Computed values

PBEsol+DMFT run on CoPt2Ni (P4/mmm) finished: electronic heat capacity coefficient = 78.96 mJ/(mol K²)
PBEsol+DMFT run on RhSn2 (I4/mcm) finished: electronic heat capacity coefficient = 2.886 mJ/(mol K²)
PBEsol+DMFT run on Fe4Al3 (I4/mmm) finished: electronic heat capacity coefficient = 189.49 mJ/(mol K²)
PBEsol+DMFT run on (11-20)-oriented CoNi3Cu3 surface (R3m), film thickness 3.7 Å finished: electronic heat capacity coefficient = 170.59 mJ/(mol K²)
PBEsol+DMFT run on (110)-oriented Hf3TaMn4 surface (P4/mmm), film thickness 4.4 Å finished: electronic heat capacity coefficient = 123.60 mJ/(mol K²)
PBEsol+DMFT run on NbPtGe (P21/m) finished: electronic heat capacity coefficient = 2.970 mJ/(mol K²)
PBEsol+DMFT run on HfVSe3Te (P3m1), at the lattice parameters of HfSnSe3Te finished: electronic heat capacity coefficient = 94.32 mJ/(mol K²)
PBEsol+DMFT run on Ni5As2 (Ibam) finished: electronic heat capacity coefficient = 13.839 mJ/(mol K²)